DFT results

Crystal; Space group; Method; Remark; Magnetic moment [μB/formula unit]
BeCl3Li; C222; r²SCAN0; -; 0.00
Fe2O6SrTi; R32; GGA-PBEsol; another spin order may be lower; 6.01
F6FeSn; R-3; MS0; other calculations of this phase find no net moment; 4.0
Nb4O9Sr2Zr; P4/mmm; r²SCAN; -; 0.00
Cd2GeP4Si; I-4; r²SCAN; -; 0.00
ClITl; P4/nmm; r²SCAN+rVV10; -; 0.00
Li4CaCr3O12; I-4; r²SCAN; -; 0.00
CuF4Pb; C2/m; optPBE-vdW; another spin order may be lower; 1.00
AsHSi; R3; r²SCAN; -; 0.00
Ni6SbSn; Pmm2; r²SCAN; -; 0.00
LuO3Ti perovskite; -; r²SCAN+U; -; 1.0
BiLaPd; P63/mmc; r²SCAN+rVV10; -; 0.00
monoclinic zinc diarsenide; -; r²SCAN+rVV10; -; 0.00
O7Y3; Cm; r²SCAN+rVV10; the magnetic order is undecided; 1.0
AlCo4W; F-43m; HSE03; "doubtful: the cell isn't fully relaxed; another spin order may be lower"; 7.48
Li6NiO6Sr; R-3m; GGA-PBE; -; 0.00